| Compound | Space group | Case | Method | Result |
|---|---|---|---|---|
| C11H24Cl6Ga2Te2 | P-1 | at 1 GPa | HSE06+D3 | distance from C to its farthest first-shell neighbor 1.517 Å; volumetric strain -9.214 % |
| C$_{10}$Br$_{22}$ | P-1, no. 2 | - | r2SCAN+D3(BJ) | distance from C to its farthest first-shell neighbor 1.599 Å |